Computed values

When ordered Mg₀.₅Zn₀.₅O (P3m1) is calculated with AM05, the unit-cell volume (12 atoms) is 144.5 Å³.